## ScAg5As (No. 123)
PBEsol results
volume of the unit cell (7 atoms): 130.3 Å³

## Cu9In2Sn (P-3m1)
WC results
cell volume: 165.2 Å³
number of formula units Z: 1

## TaTiGeSi3 (C2)
HISS results
volume of the conventional unit cell (Z = 2): 172.3 Å³

## PdTeSe (No. 156)
r2SCAN results
cell volume: 67.63 Å³
number of atoms in the cell: 3
volume per atom: 22.54 Å³